DFT results

Mn2SiO4 (Cmcm)
functional: DFT-r2SCAN
density: 3.50 g/cm³
cohesive energy: 5.61 eV/atom
experimental value: Mn2SiO4 (olivine, Pnma): density = 4.1545 g/cm³ (298 K, X-ray diffraction)

cubic elpasolite K2NaCrF6
functional: DFT-PBE
density: 2.99 g/cm³
energy above competing phases: -26 meV/atom
cohesive energy: 4.23 eV/atom

GdMn2Ge2 (I4/mmm)
functional: DFT-r2SCAN
density: 7.46 g/cm³
energy above competing phases: -74 meV/atom
cohesive energy: 4.22 eV/atom
states at Fermi level: 0.51 per eV per atom

TeSeO4 (P2_1)
functional: r2SCAN+rVV10
density: 5.32 g/cm³
cohesive energy: 3.67 eV/atom
experimental value: TeSeO4 (Cc): density = 4.927 g/cm³ (X-ray diffraction)

silver bismuth telluride (AgBiTe2) (P2/m)
functional: r2SCAN+rVV10
density: 7.32 g/cm³
cohesive energy: 2.83 eV/atom
experimental value: AgBiTe2 (phase not stated): density = 8.14 g/cm³ (X-ray density)

potassium copper phosphide (K3Cu3P2) (R-3m)
functional: DFT-r2SCAN
density: 3.32 g/cm³
energy above competing phases: -48 meV/atom
cohesive energy: 3.04 eV/atom

TlOF (Fddd)
functional: DFT-r2SCAN
density: 9.35 g/cm³
cohesive energy: 3.31 eV/atom
states at Fermi level: 0.01 per eV per atom
experimental value: TlOF (cubic, I213): density = 9.9 g/cm³

LuRhIn (Pnma)
functional: DFT-r2SCAN
density: 10.73 g/cm³
energy above competing phases: 7 meV/atom
cohesive energy: 4.87 eV/atom
states at Fermi level: 0.43 per eV per atom